We ran DFT (r2SCAN) on CuAgSO4 (I-4, #82) and found that its hole eff. mass (ab plane) is 2.4 mₑ and its hole mass parallel to the c-axis is 11 mₑ. When NpYNa2O6 (P21/c, #14) is calculated with DFT (r2SCAN), the effective mass of holes at 15° to the c-axis is 2.4 mₑ, the m_h at 15° to the (100) plane normal is 6.1 mₑ and the hole effective mass along b is 6.3 mₑ. When silver gallium oxide (AgGaO2) (I-42d, #122) is calculated with DFT (r2SCAN), the hole eff. mass (ab plane) is 2.3 mₑ. When selenium monosulfide (SeS) (P1, #1) is calculated with r2SCAN+rVV10, the hole effective mass at 5° from [011] is 0.35 mₑ, the hole effective mass at 15 degrees from the crystallographic a direction is 0.64 mₑ and the hole effective mass at 18° from the normal to the ac plane is 1.7 mₑ. We ran r2SCAN+rVV10 on ErI2Br (C2/m) and found that its hole effective mass at 4° from [101] is 0.57 mₑ, its hole effective mass at 5° from [10−1] is 1.8 mₑ and its hole effective mass along b is 1.9 mₑ. When orthorhombic lanthanum indate (Pnma, #62) is calculated with DFT (r2SCAN), the effective mass of holes in the a direction is 0.73 mₑ, the hole mass parallel to the c-axis is 1.5 mₑ and the hole effective mass along b is 6.0 mₑ. When Ca2CrO7P (Cm, #8) is calculated with r2SCAN+U, the hole effective mass at 21° from [101] is 3.5 mₑ, the hole effective mass along b is 3.9 mₑ and the [10−1] hole mass is 13 mₑ. When Mn5O8 (C2/m, #12) is calculated with r2SCAN+U, the m_h at 11° to the (100) plane normal is 1.5 mₑ, the hole effective mass along b is 2.8 mₑ and the effective mass of holes at 11° to the c-axis is 6.7 mₑ. When C16H11ClOSe (P-1, #2) is calculated with r2SCAN+rVV10, the hole effective mass at 2 degrees from the crystallographic a direction is 5.8 mₑ. When Sr2OBrCl (C2/m, #12) is calculated with r2SCAN+rVV10, the hole effective mass along b is 4.8 mₑ and the hole effective mass at 7 degrees from the direction perpendicular to the ab plane is 12 mₑ. When C2H14CuF8N2O4V2 (P-1) is calculated with r2SCAN+U+rVV10, the hole effective mass at 4 degrees from the crystallographic a direction is 5.0 mₑ. We ran r2SCAN+U on CrIn2F6 (P-1, #2) and found that its hole effective mass at 9° from [111] is 6.9 mₑ and its hole effective mass at 18° from [01−1] is 16 mₑ. We ran DFT (r2SCAN) on Sm4PmN5 (I4, #79) and found that its hole eff. mass (ab plane) is 0.51 mₑ and its hole mass parallel to the c-axis is 0.47 mₑ. When RhGeSbO6 (P-31c, #163) is calculated with DFT (r2SCAN), the hole eff. mass (ab plane) is 4.0 mₑ and the hole mass parallel to the c-axis is 1.7 mₑ. When barium titanate (BaTiO3) (C2/c, #15) is calculated with DFT (r2SCAN), the effective mass of holes at 13° to the c-axis is 6.8 mₑ, the m_h at 13° to the (100) plane normal is 12 mₑ and the hole effective mass along b is 26 mₑ. When PaCo2LaO6 (R-3, #148) is calculated with r2SCAN+U, the hole eff. mass (ab plane) is 5.3 mₑ and the hole mass parallel to the c-axis is 22 mₑ.